Calculated properties

We ran r2SCAN+U on Na2Cr(AsO4)(CO3) (P21/m) and found that its E above hull is 16 meV/atom and its density is 3.17 g/cm³.